compound  symmetry  case  functional  remark  result
tungsten molybdenum oxide (WMo2O8)  P-3m1  biaxially strained by +3% in the (0001) plane, cell otherwise fixed  PBEsol+DMFT  -  largest long-lived d-shell local moment in the paramagnetic state 0.115 Bohr magnetons; maximum short-time (τ = 0) d-shell moment 1.592 Bohr magnetons; quasiparticle mass renormalisation 1.073
Cr2PtCu intermetallic  P4/mmm  -  PBEsol+DMFT  doubtful: the run may have ended in a false, metastable or unconverged electronic or spin state  largest long-lived d-shell local moment in the paramagnetic state 2.684 Bohr magnetons; maximum short-time (τ = 0) d-shell moment 3.196 Bohr magnetons
CrAs2  Cmc21  (010) surface, 11.3 Å film  PBEsol+DMFT  -  largest long-lived d-shell local moment in the paramagnetic state 1.284 Bohr magnetons; maximum short-time (τ = 0) d-shell moment 2.348 Bohr magnetons; quasiparticle mass renormalisation 2.251
Cd2WNbN4  P-6m2  -  PBEsol+DMFT  -  largest long-lived d-shell local moment in the paramagnetic state 0.269 Bohr magnetons; maximum short-time (τ = 0) d-shell moment 1.572 Bohr magnetons; quasiparticle mass renormalisation 1.194